Calculated properties

[r2SCAN + SOC] W2SeS3 (Pm) (remark: The undoped crystal's own electrons and holes change the coefficient by 10 μV/K or more up to 10¹⁸ per cm³ at 900 K, and the second set's often at heavier doping and lower temperature too. Those values hang on the gap, and on giving electrons and holes the same relaxation time. r2SCAN usually makes a gap too narrow. HSE06 gives these bands a gap of 1.39 eV): undoped conductivity over relaxation time (600 K) = 0.00027 ×10¹⁸ per Ω m s, undoped conductivity over relaxation time (900 K) = 0.014 ×10¹⁸ per Ω m s
[HSE06 + SOC] TlInS2-III (P63/mmc): undoped conductivity over relaxation time (600 K) = 0.0023 ×10¹⁸ per Ω m s, undoped conductivity over relaxation time (900 K) = 0.054 ×10¹⁸ per Ω m s
[HSE06 + SOC] ScSb3Te6 (R-3m): undoped conductivity over relaxation time (600 K) = 0.0021 ×10¹⁸ per Ω m s, undoped conductivity over relaxation time (900 K) = 0.064 ×10¹⁸ per Ω m s
[r2SCAN + SOC] AgHg2GaS4 (I-42m) (remark: The undoped crystal's own electrons and holes change the coefficient by 10 μV/K or more up to 10¹⁸ per cm³ at 600 K and up to 10¹⁹ at 900 K, and the second set's often at heavier doping and lower temperature too. Those values, of which some even have their sign reversed, hang on the gap, and on giving electrons and holes the same relaxation time. r2SCAN usually makes a gap too narrow. HSE06 gives these bands a gap of 1.20 eV): undoped conductivity over relaxation time (300 K) = 0.00011 ×10¹⁸ per Ω m s, undoped conductivity over relaxation time (600 K) = 0.045 ×10¹⁸ per Ω m s, undoped conductivity over relaxation time (900 K) = 0.42 ×10¹⁸ per Ω m s
[r2SCAN + SOC] Ba2SnTe3 (C2/c): undoped conductivity over relaxation time (900 K) = 0.00025 ×10¹⁸ per Ω m s
[r2SCAN + SOC] Ag2HgSnTe2Se2 (Fmm2) (remark: The undoped crystal's own electrons and holes change the coefficient by 10 μV/K or more up to 10¹⁹ per cm³ at 300 K, up to 10²⁰ at 600 K and up to 10²⁰ at 900 K, and the second set's often at heavier doping and lower temperature too. Those values, of which some even have their sign reversed, hang on the overlap, and on giving electrons and holes the same relaxation time. r2SCAN can close a real gap. HSE06 gives these bands a gap of 0.12 eV): undoped conductivity over relaxation time (300 K) = 1.1 ×10¹⁸ per Ω m s, undoped conductivity over relaxation time (600 K) = 3.2 ×10¹⁸ per Ω m s, undoped conductivity over relaxation time (900 K) = 6.2 ×10¹⁸ per Ω m s
[r2SCAN + SOC] BaCu4As2 (R-3m) (remark: The undoped crystal's own electrons and holes change the coefficient by 10 μV/K or more up to 10²¹ per cm³ at 300 K, up to 10²¹ at 600 K and up to 10²¹ at 900 K, and the second set's often at heavier doping and lower temperature too. Those values, of which some even have their sign reversed, hang on the overlap, and on giving electrons and holes the same relaxation time. r2SCAN can close a real gap): undoped conductivity over relaxation time (a, 300 K) = 180 ×10¹⁸ per Ω m s, undoped conductivity over relaxation time (a, 600 K) = 190 ×10¹⁸ per Ω m s, undoped conductivity over relaxation time (a, 900 K) = 190 ×10¹⁸ per Ω m s, undoped conductivity over relaxation time (c, 300 K) = 140 ×10¹⁸ per Ω m s, undoped conductivity over relaxation time (c, 600 K) = 140 ×10¹⁸ per Ω m s, undoped conductivity over relaxation time (c, 900 K) = 150 ×10¹⁸ per Ω m s
[r2SCAN + SOC] Ba2Cu2TeSF2 (P4mm): undoped conductivity over relaxation time (a, 900 K) = 0.0012 ×10¹⁸ per Ω m s, undoped conductivity over relaxation time (c, 900 K) = 0.00015 ×10¹⁸ per Ω m s
[HSE06 + SOC] Ruddlesden–Popper Cs2SnI2Cl2 (I4/mmm): undoped conductivity over relaxation time (a, 900 K) = 0.00013 ×10¹⁸ per Ω m s
[r2SCAN + SOC] AgCuZnSnSe4 (I-4) (remark: The undoped crystal's own electrons and holes change the coefficient by 10 μV/K or more up to 10¹⁸ per cm³ at 300 K, up to 10¹⁹ at 600 K and up to 10²⁰ at 900 K, and the second set's often at heavier doping and lower temperature too. Those values, of which some even have their sign reversed, hang on the gap, and on giving electrons and holes the same relaxation time. r2SCAN usually makes a gap too narrow. HSE06 gives these bands a gap of 0.75 eV): undoped conductivity over relaxation time (a, 300 K) = 0.12 ×10¹⁸ per Ω m s, undoped conductivity over relaxation time (a, 600 K) = 0.76 ×10¹⁸ per Ω m s, undoped conductivity over relaxation time (a, 900 K) = 1.9 ×10¹⁸ per Ω m s, undoped conductivity over relaxation time (c, 300 K) = 0.14 ×10¹⁸ per Ω m s, undoped conductivity over relaxation time (c, 600 K) = 0.81 ×10¹⁸ per Ω m s, undoped conductivity over relaxation time (c, 900 K) = 1.9 ×10¹⁸ per Ω m s
[HSE06 + SOC] CdZnTe2 (Cm): undoped conductivity over relaxation time (best conducting, 900 K) = 0.00021 ×10¹⁸ per Ω m s, undoped conductivity over relaxation time (second, 900 K) = 0.00020 ×10¹⁸ per Ω m s, undoped conductivity over relaxation time (third, 900 K) = 0.00018 ×10¹⁸ per Ω m s
[r2SCAN + SOC] Ba3LaIrO6 (R-3c) (remark: The holes are so heavy that they may hop rather than move in bands, which the calculation assumes): undoped conductivity over relaxation time (a, 900 K) = 0.00013 ×10¹⁸ per Ω m s, undoped conductivity over relaxation time (c, 900 K) = 0.00074 ×10¹⁸ per Ω m s
[r2SCAN + SOC] La4N2S3 (C2/m): undoped conductivity over relaxation time (900 K) = 0.00038 ×10¹⁸ per Ω m s
[HSE06 + SOC] Ag2ZnSnTeS3 (Cm): undoped conductivity over relaxation time (best conducting, 600 K) = 0.0015 ×10¹⁸ per Ω m s, undoped conductivity over relaxation time (best conducting, 900 K) = 0.047 ×10¹⁸ per Ω m s, undoped conductivity over relaxation time (second, 600 K) = 0.0011 ×10¹⁸ per Ω m s, undoped conductivity over relaxation time (second, 900 K) = 0.035 ×10¹⁸ per Ω m s, undoped conductivity over relaxation time (third, 600 K) = 0.00096 ×10¹⁸ per Ω m s, undoped conductivity over relaxation time (third, 900 K) = 0.029 ×10¹⁸ per Ω m s
[r2SCAN + SOC] Ag2CdGeS4 (I-42m) (remark: The undoped crystal's own electrons and holes change the coefficient by 10 μV/K or more up to 10¹⁸ per cm³ at 900 K, and the second set's often at heavier doping and lower temperature too. Those values hang on the gap, and on giving electrons and holes the same relaxation time. r2SCAN usually makes a gap too narrow. HSE06 gives these bands a gap of 1.63 eV): undoped conductivity over relaxation time (a, 600 K) = 0.00072 ×10¹⁸ per Ω m s, undoped conductivity over relaxation time (a, 900 K) = 0.030 ×10¹⁸ per Ω m s, undoped conductivity over relaxation time (c, 600 K) = 0.00061 ×10¹⁸ per Ω m s, undoped conductivity over relaxation time (c, 900 K) = 0.025 ×10¹⁸ per Ω m s
[HSE06 + SOC] Cu2ZrTeS2 (C2/m): undoped conductivity over relaxation time (best conducting, 300 K) = 1.7e-05 ×10¹⁸ per Ω m s, undoped conductivity over relaxation time (best conducting, 600 K) = 0.025 ×10¹⁸ per Ω m s, undoped conductivity over relaxation time (best conducting, 900 K) = 0.36 ×10¹⁸ per Ω m s, undoped conductivity over relaxation time (second, 300 K) = 3.9e-06 ×10¹⁸ per Ω m s, undoped conductivity over relaxation time (second, 600 K) = 0.0059 ×10¹⁸ per Ω m s, undoped conductivity over relaxation time (second, 900 K) = 0.084 ×10¹⁸ per Ω m s
[r2SCAN + SOC] alpha-WO3 (P4/ncc) (remark: The undoped crystal's own electrons and holes change the coefficient by 10 μV/K or more up to 10¹⁸ per cm³ at 900 K, and the second set's often at heavier doping and lower temperature too. Those values hang on the gap, and on giving electrons and holes the same relaxation time. r2SCAN usually makes a gap too narrow. HSE06 gives these bands a gap of 2.33 eV): undoped conductivity over relaxation time (900 K) = 0.0048 ×10¹⁸ per Ω m s
[r2SCAN + SOC] Cu3ScS3 (R-3) (remark: The undoped crystal's own electrons and holes change the coefficient by 10 μV/K or more up to 10¹⁸ per cm³ at 900 K, and the second set's often at heavier doping and lower temperature too. Those values hang on the gap, and on giving electrons and holes the same relaxation time. r2SCAN usually makes a gap too narrow. HSE06 gives these bands a gap of 1.95 eV): undoped conductivity over relaxation time (600 K) = 0.00012 ×10¹⁸ per Ω m s, undoped conductivity over relaxation time (900 K) = 0.011 ×10¹⁸ per Ω m s
[r2SCAN + SOC] pilsenite (Bi4Te3) (remark: The undoped crystal's own electrons and holes change the coefficient by 10 μV/K or more up to 10¹⁹ per cm³ at 300 K, up to 10²⁰ at 600 K and up to 10²⁰ at 900 K, and the second set's often at heavier doping and lower temperature too. Those values, of which some even have their sign reversed, hang on the overlap, and on giving electrons and holes the same relaxation time. r2SCAN can close a real gap): undoped conductivity over relaxation time (300 K) = 6.8 ×10¹⁸ per Ω m s, undoped conductivity over relaxation time (600 K) = 13 ×10¹⁸ per Ω m s, undoped conductivity over relaxation time (900 K) = 23 ×10¹⁸ per Ω m s
[HSE06 + SOC] 2H-LiNbS2 (P63/mmc): undoped conductivity over relaxation time (a, 600 K) = 0.00012 ×10¹⁸ per Ω m s, undoped conductivity over relaxation time (a, 900 K) = 0.0084 ×10¹⁸ per Ω m s, undoped conductivity over relaxation time (c, 600 K) = 0.00014 ×10¹⁸ per Ω m s, undoped conductivity over relaxation time (c, 900 K) = 0.0097 ×10¹⁸ per Ω m s
[HSE06 + SOC] wurtzite GeSi: undoped conductivity over relaxation time (600 K) = 0.0014 ×10¹⁸ per Ω m s, undoped conductivity over relaxation time (900 K) = 0.053 ×10¹⁸ per Ω m s
[r2SCAN + SOC] Th2AlH4 (I4/mcm) (remark: The undoped crystal's own electrons and holes change the coefficient by 10 μV/K or more up to 10²¹ per cm³ at 300 K, up to 10²¹ at 600 K and up to 10²¹ at 900 K, and the second set's often at heavier doping and lower temperature too. Those values hang on the overlap, and on giving electrons and holes the same relaxation time. r2SCAN can close a real gap. HSE06 gives these bands no gap): undoped conductivity over relaxation time (300 K) = 210 ×10¹⁸ per Ω m s, undoped conductivity over relaxation time (600 K) = 210 ×10¹⁸ per Ω m s, undoped conductivity over relaxation time (900 K) = 210 ×10¹⁸ per Ω m s